[r2SCAN + spin-orbit coupling] CoNiIrGa (F-43m): magnetic polarization J (spin only) = 0.60 T
[r2SCAN + spin-orbit coupling] orthorhombic WFe5Pt6 (Cmmm): magnetic polarization J (spin only) = 1.10 T